* C5H5FBrN (P21/m), at 3 GPa: rVV10 calculated E_gap 2.15 eV
* MgS (P3m1): DD-r2SCANH calculated E_gap 5.69 eV
* LaTi₀.₂₅Y₀.₇₅O₃ (Pnma), statistically disordered mixed crystal: HSE06 hybrid DFT calculated E_gap 2.53 eV
* InBiTeSe (P3m1), 3 + 3 superlattice: HSEsol (remark: doubtful: the gap is so narrow that the bands may be crossed or inverted) calculated E_gap 0.04 eV
* Tl2Cu2USe4 (C2/m): HSE06 hybrid DFT calculated E_gap 1.70 eV
* Cd3HgS4 (Amm2): DFT (PBEsol) calculated E_gap 0.52 eV
* YAlCO (P6₃mc): HSE06 hybrid DFT calculated E_gap 2.19 eV
* LaFe₂In (Pmma): HSE06 hybrid DFT calculated E_gap 0.00 eV
* Ti3Te4 (C2/m), at 4.5 GPa: HSE06 hybrid DFT calculated E_gap 0.00 eV
* C3H3InO6 (P63): HSE06 hybrid DFT calculated E_gap 6.80 eV
* C₄H₁₂P₁₀S₈ (P-1), 1 GPa: HSE06+D3(BJ) calculated E_gap 0.85 eV
* layered LiCoO₂ (R-3m): PBE+U calculated E_gap 2.34 eV